Calculated properties

crystal	symmetry	functional	energy offset between the first and second valence bands [eV]
NaAgPbBr4	Imma	r2SCAN+rVV10	0.11
CdGaSbTe	R3m	r2SCAN+rVV10	0.00
Cd(NO3)(OH)	P2_1/c	DFT-r2SCAN	0.00
CsHS2O6F2	C2/c	DFT-r2SCAN	0.00
LiVCoAl	F-43m	DFT-r2SCAN	1.32
C14H16Cl2N2O6	P-1	r2SCAN+rVV10	0.48
Li2MoO3(TeO3)	P2_1/c	DFT-r2SCAN	0.00
Y2MgS4	Cmc2_1	DFT-r2SCAN	0.18
ZnAl2Te2Se2	P1	r2SCAN+rVV10	0.13
Lu4Zr3O12	P1	DFT-r2SCAN	0.03
C16H10N4O8Zn2	P2_1/c	r2SCAN+rVV10	0.08
Cs2ZrI5Br	I4mm	r2SCAN+rVV10	0.00
BaYIO6	P312	DFT-r2SCAN	0.12